Calculated properties

MgHgZn2Te2Se2 (space group P1)
functional: PET-MAD-S 1.6+D3(BJ) (machine-learned potential)
unit cell volume (8 atoms): 221.0 Å³

tetragonal Co2CaGe2 (space group I4/mmm)
functional: DFT (LDA)
unit cell volume (Z = 2): 152.7 Å³

hexagonal AuSrAs (space group P63/mmc)
functional: r²SCAN+rVV10
unit cell volume: 145.9 Å³
number of formula units Z: 2
volume per atom: 24.32 Å³

orthorhombic Zr2HfSc (space group Cmmm)
functional: optB86b-vdW
unit cell volume (8 atoms): 179.5 Å³
volume per atom: 22.43 Å³

monoclinic Zn3Ni2Hf2 (space group C2/m)
functional: DFT-PBEsol
unit cell volume: 205.1 Å³
number of formula units Z: 2

GaAlAsSb (space group P3m1)
functional: PET-MAD-S 1.6 (machine-learned potential)
unit cell volume (4 atoms): 104.6 Å³
volume per atom: 26.16 Å³

orthorhombic Hf2CN (space group Pnnm)
functional: PET-MAD-S 1.6 (machine-learned potential)
unit cell volume: 96.37 Å³
number of atoms in the cell: 8

TiW2 (space group P-3m1)
functional: PET-OMat-S (machine-learned potential)
unit cell volume: 48.39 Å³
number of atoms in the cell: 3
volume per atom: 16.13 Å³